ordered Cs0.75Rb0.25CaAs0.5Sb0.5 [I4mm]; vdW-DF2; ΔH_mix relative to Cs2Ca2AsSb (P4mm) and Rb2Ca2AsSb (P4mm): 2.047 meV atom⁻¹